Calculated properties

r2SCAN run on RhSi3P2 (P1) finished: conduction-band effective mass at 7° from [101] = 0.15 mₑ, conduction-band effective mass at 25° from [1−1−1] = 0.91 mₑ, me* at 10° from the (010) plane normal = 1.3 mₑ
r2SCAN run on CaAu2O4 (I41/a) finished: electron effective mass in the ab plane = 1.9 mₑ, electron effective mass me* along the c direction = 6.5 mₑ
r2SCAN+U run on MnTaMoO6 (P42nm) finished: electron effective mass in the ab plane = 2.0 mₑ
r2SCAN+rVV10 run on YInTeSe (R3m) finished: electron effective mass in the ab plane = 0.82 mₑ, electron effective mass me* along the c direction = 0.54 mₑ
r2SCAN run on SrPr2Sc2O7 (I4/mmm) finished: electron effective mass in the ab plane = 0.65 mₑ, electron effective mass me* along the c direction = 0.73 mₑ
r2SCAN run on orthorhombic cordierite Mg2Al4Si5O18 finished: electron effective mass me* along the c direction = 0.50 mₑ, electron effective mass along a = 0.52 mₑ, electron effective mass me* along the b direction = 0.52 mₑ
r2SCAN+rVV10 run on BaZrCl6 (C2/c) finished: effective mass mn* for electrons 3° away from the c axis = 2.2 mₑ, electron effective mass me* along the b direction = 4.3 mₑ, effective electron mass at 3° to the a* axis = 33 mₑ
r2SCAN+rVV10 run on C14H12N6O6Zn (P21/c) finished: electron effective mass me* along the b direction = 1.7 mₑ, conduction-band effective mass at 8° from [101] = 9.6 mₑ, conduction-band effective mass at 19° from [10−1] = 26 mₑ
r2SCAN run on Li2DyTmSe4 (P2/m) finished: effective electron mass at 5° to the a* axis = 0.58 mₑ, electron effective mass perpendicular to that direction = 0.43 mₑ
r2SCAN+rVV10 run on Na2PuBr5 (Cmcm) finished: electron effective mass along a = 4.9 mₑ, electron effective mass me* along the c direction = 11 mₑ
r2SCAN+rVV10 run on K2AlP2S7 (C2/m) finished: electron effective mass me* along the b direction = 0.37 mₑ, effective mass mn* for electrons 6° away from the c axis = 1.9 mₑ, effective electron mass at 6° to the a* axis = 21 mₑ
r2SCAN+rVV10 run on CsAuAl2Br8 (R-3) finished: electron effective mass in the ab plane = 0.49 mₑ, electron effective mass me* along the c direction = 0.81 mₑ